Simulation summary

According to r²SCAN, ordered Pt$_{5}$Sn$_{0.5}$Ge$_{0.5}$ in P$\bar{1}$ has a cell volume V of 187.9 Å³ and a number of atoms in the cell of 12.

According to r²SCAN, Ge1 N1 Ti2 in P6$_{3}$/mmc has a cell volume (Z = 2) of 102.0 Å³.

According to HISS, As2 Mn2 Sr1 in P$\bar{3}$m1 (remark: not the ground state; doubtful: it relaxed to a cell whose proportions differ from the given one's by over 8%) has a unit cell volume (5 atoms) of 123.3 Å³.

At the SCAN level, AlP in I4mm shows a unit cell volume (4 atoms) of 69.94 Å³.

At the r²SCAN level, Cs1 Fe1 O2 in P2$_{1}$2$_{1}$2$_{1}$ shows a unit cell volume (16 atoms) of 296.2 Å³ and a volume per atom of 18.51 Å³.

At the SCAN+rVV10 level, Au1 Mg1 Pt1 Ta1 in P4mm shows a unit cell volume of 63.65 Å³ and a number of atoms in the cell of 4.

According to r²SCAN, As4 Ni1 Zr2 in P$\bar{4}$m2 has a volume of the unit cell of 125.6 Å³ and a number of atoms in the cell of 7.

According to GGA-PBEsol, InGa2P2As in P3m1 has a unit cell volume of 136.1 Å³ and a number of formula units Z of 1.